According to DFT-r2SCAN, tetragonal Pt$_{9}$CrSb$_{2}$ (P4/mmm, no. 123) has a sizes of spin moments (with spin-orbit coupling, Cr) of 3.41 μB.